Computed values

- marcasite-type As2Os, on the r2SCAN structure: DD-r²SCANH with spin-orbit coupling computed band-gap energy 1.02 eV; vs lab value: optical gap = 0.9 eV (298 K, approximate, diffuse reflectance)
- trigonal lanthanum yttrium carbide (LaYC) in No. 156: r²SCAN+rVV10 computed band-gap energy 0.00 eV
- monoclinic CoPS (cobalt phosphosulfide) in No. 14: r²SCAN computed band-gap energy 0.52 eV; vs lab value: CoPS (pyrite-type derivative, tetragonal): band gap = 0.4 eV (298 K)
- hexagonal MgCN2 (magnesium cyanamide) in No. 194, -3.6% uniaxial strain along [1-100], other dimensions held: B3LYP computed band-gap energy 5.21 eV
- orthorhombic intermetallic InRuIrSn in No. 44: HISS computed band-gap energy 0.00 eV
- rhombohedral sodium manganese indium sulfide (Na3MnIn3S8) in No. 166: HSE computed band-gap energy 1.48 eV
- monoclinic nickel scandium telluride (Ni2ScTe3) in No. 11: HSE computed band-gap energy 0.00 eV
- tetragonal intermetallic Hf2TiNi in No. 123: optB88-vdW computed band-gap energy 0.00 eV
- monoclinic lithium dysprosium erbium sulfide (Li3Dy2ErS6) in No. 12: HSE (remark: 4f levels left out) computed band-gap energy 2.86 eV
- C6NH6Br3 in P21/m, -1% biaxial strain in the (001) plane: HSE06@PBE computed band-gap energy 4.47 eV
- orthorhombic AsBaMnNiSb in No. 20: HSE computed band-gap energy 0.00 eV
- Na4YSc3Se8 in R-3m: HSE computed band-gap energy 2.31 eV
- tetragonal intermetallic Sr4Zn in No. 139, +2.4% biaxial strain in the (100) plane, other dimensions held: BEEF-vdW computed band-gap energy 0.00 eV
- triclinic copper tantalum niobium oxide (Cu3TaNbO8) in No. 1: HSE computed band-gap energy 3.29 eV
- orthorhombic intermetallic FePd5(010) in No. 65, 5.7 Å film: HSE computed band-gap energy 0.00 eV
- Ta4BP in P4/mcc: r²SCAN computed band-gap energy 0.00 eV
- hexagonal intermetallic Cu10AlIn in No. 189, +1% biaxial strain in the (0001) plane: rMS-RPBEl computed band-gap energy 0.00 eV
- rhombohedral Hg2Mg3SSe4 in No. 160, +2.4% uniaxial strain along [0001]: MS0 computed band-gap energy 0.39 eV
- monoclinic PS2SeY4 in No. 10: r²SCAN computed band-gap energy 0.00 eV
- rhombohedral AlPSZn in No. 160: DD-r²SCANH with spin-orbit coupling computed band-gap energy 3.36 eV
- monoclinic magnesium cadmium mercury sulfide (MgCdHg2S4) in No. 8: HISS computed band-gap energy 1.87 eV
- tetragonal intermetallic MnRh4CuGa2 in No. 123: r²SCAN computed band-gap energy 0.00 eV
- triclinic C2H10CeCl3O3 in No. 2: HSE computed band-gap energy 4.64 eV
- TlHg2UCl6 in Fm-3m: HSE computed band-gap energy 1.85 eV